DFT results

Crystal	Symmetry	System	Method	Remark	Result	experiment
K2PaTe3O12	R-3m	-	r²SCAN	-	energy above hull 41 meV/atom; cohesive energy 4.50 eV/atom; states at Fermi level 0.08 per eV per atom; unenhanced Sommerfeld coefficient 3.4 mJ/(mol K²); density 4.94 g/cm³; formation energy with spin-orbit coupling -1.776 eV/atom	-
Eu₂KF₈	C2/m, monoclinic	-	r²SCAN	-	energy above hull 12 meV/atom; cohesive energy 4.58 eV/atom; states at Fermi level 0.82 per eV per atom; unenhanced Sommerfeld coefficient 21.2 mJ/(mol K²); density 5.16 g/cm³	-
Ti₂Hf₄Si₃Ge	Amm2, orthorhombic	-	PBEsol+DMFT	-	electronic heat capacity coefficient γ 22.07 mJ/(mol K²)	-
RuNiCaB₂	I4̄m2, tetragonal	-	r²SCAN	-	energy above hull 0.0 meV/atom; cohesive energy 5.54 eV/atom; states at Fermi level 0.14 per eV per atom; unenhanced Sommerfeld coefficient 1.60 mJ/(mol K²); density 5.36 g/cm³	-
Si-N-C-H glass (29 at.% N, 8 at.% C and 5 at.% H, balance Si, ρ = 2.353 g/cm³)	-	-	r2SCAN+rVV10	a learned potential made the glass	vibrational entropy at 300 K 1.60 k_B per atom; zero-point energy 96.3 meV/atom	-
MnMo₈Nb₂	C2/m, monoclinic	-	r²SCAN	-	energy above hull 66 meV/atom; cohesive energy 5.56 eV/atom; states at Fermi level 0.66 per eV per atom; unenhanced Sommerfeld coefficient 17.2 mJ/(mol K²); density 9.63 g/cm³	-
CuAl2S4	Fd-3m	-	r²SCAN	-	energy above hull 47 meV/atom; cohesive energy 4.23 eV/atom; states at Fermi level 0.53 per eV per atom; unenhanced Sommerfeld coefficient 8.68 mJ/(mol K²); density 3.36 g/cm³	-
GaIr₆Cr₅	Immm, orthorhombic	-	r²SCAN	-	energy above hull 0.0 meV/atom; cohesive energy 5.54 eV/atom; states at Fermi level 0.87 per eV per atom; unenhanced Sommerfeld coefficient 24.6 mJ/(mol K²); density 15 g/cm³; formation energy with spin-orbit coupling -0.283 eV/atom	-
In₄PdIrSc₂	Amm2, orthorhombic	-	r²SCAN	-	energy above hull 58 meV/atom; cohesive energy 4.21 eV/atom; states at Fermi level 0.51 per eV per atom; unenhanced Sommerfeld coefficient 9.60 mJ/(mol K²); density 8.59 g/cm³; formation energy with spin-orbit coupling -0.596 eV/atom	-
V2Sn	I4/mmm	+1% biaxial strain in the (100) plane	PBEsol+DMFT	-	electronic heat capacity coefficient γ 6.357 mJ/(mol K²)	-
LiAuNb	Cmme, orthorhombic	-	PBEsol+DMFT	-	electronic heat capacity coefficient γ 3.999 mJ/(mol K²)	-
SnCaSe₃	R3̄, rhombohedral	-	r2SCAN+rVV10	-	isochoric heat capacity (50 K) 46.5 J/(mol K); isochoric heat capacity (100 K) 88.5 J/(mol K); isochoric heat capacity (200 K) 113.5 J/(mol K); isochoric heat capacity (298 K) 119.5 J/(mol K); isochoric heat capacity (600 K) 123.5 J/(mol K); isochoric heat capacity (1000 K) 124.0 J/(mol K)	-
hcp Ca	P6₃/mmc, hexagonal	-	PBEsol	-	mean linear thermal expansion coefficient at 300 K 19.33 10⁻⁶/K; mean Grüneisen parameter at 300 K 1.020; heat capacity at constant pressure at 300 K 25.66 J/(mol K); entropy at 298.15 K 42.65 J/(mol K)	Ca (Fm-3m): linear thermal expansion coefficient 21.6 10⁻⁶/K (273 to 294 K), Grüneisen parameter 1.16; Ca (fcc, Fm-3m): heat capacity 25.9 J/(mol K) (293 K); Ca (α, Fm-3m): standard entropy 41.42 J/(mol K) (298.15 K)
Mn₃S₄	P1̄, triclinic	-	r²SCAN	-	energy above hull 76 meV/atom; cohesive energy 3.97 eV/atom; states at Fermi level 0.10 per eV per atom; unenhanced Sommerfeld coefficient 1.68 mJ/(mol K²); density 3.41 g/cm³	-
InCu₃Pd₄	P4/mmm, tetragonal	-	r²SCAN	-	energy above hull 3 meV/atom; cohesive energy 4.11 eV/atom; states at Fermi level 0.24 per eV per atom; unenhanced Sommerfeld coefficient 4.48 mJ/(mol K²); density 10.69 g/cm³	-
Rh4Pt3Cu	C2/m	-	r²SCAN	-	energy above hull 56 meV/atom; cohesive energy 5.35 eV/atom; states at Fermi level 1.22 per eV per atom; unenhanced Sommerfeld coefficient 23.04 mJ/(mol K²); density 15.63 g/cm³; formation energy with spin-orbit coupling -0.023 eV/atom	-
Ga₂MgP₂	P6₃/mmc, hexagonal	-	r²SCAN	-	energy above hull 73 meV/atom; cohesive energy 3.31 eV/atom; states at Fermi level 0.05 per eV per atom; unenhanced Sommerfeld coefficient 0.60 mJ/(mol K²); density 3.90 g/cm³	-
Cu₄Rh₂Sr	I4/mmm, tetragonal	-	r²SCAN	-	energy above hull 86 meV/atom; cohesive energy 4.08 eV/atom; states at Fermi level 0.50 per eV per atom; unenhanced Sommerfeld coefficient 8.26 mJ/(mol K²); density 8.55 g/cm³	-
Y2GeAs	Cmcm	-	r²SCAN	-	energy above hull 19 meV/atom; cohesive energy 5.13 eV/atom; states at Fermi level 0.32 per eV per atom; unenhanced Sommerfeld coefficient 3.04 mJ/(mol K²); density 5.65 g/cm³	-
InFe₂Hf	P4/mmm, tetragonal	using the TiFe₂In cell parameters	PBEsol+DMFT	-	electronic heat capacity coefficient γ 25.540 mJ/(mol K²)	-
PtAu2Bi6	P-31m	-	r2SCAN+rVV10	-	energy above hull 65 meV/atom; cohesive energy 3.25 eV/atom; states at Fermi level 0.45 per eV per atom; unenhanced Sommerfeld coefficient 9.54 mJ/(mol K²); density 12.02 g/cm³; formation energy with spin-orbit coupling 0.013 eV/atom	-
In₄Mg₂Sc	Cmmm, orthorhombic	-	r²SCAN	-	energy above hull 65 meV/atom; cohesive energy 2.67 eV/atom; states at Fermi level 0.38 per eV per atom; unenhanced Sommerfeld coefficient 6.37 mJ/(mol K²); density 5.38 g/cm³	-
CuNiSc	I4mm, tetragonal	-	PBEsol+DMFT	-	electronic heat capacity coefficient γ 6.147 mJ/(mol K²)	-
AlPtLi₂	F4̄3m, cubic	-	r²SCAN	-	energy above hull 0.0 meV/atom; cohesive energy 3.83 eV/atom; states at Fermi level 0.33 per eV per atom; unenhanced Sommerfeld coefficient 3.12 mJ/(mol K²); density 7.21 g/cm³; formation energy with spin-orbit coupling -0.714 eV/atom	-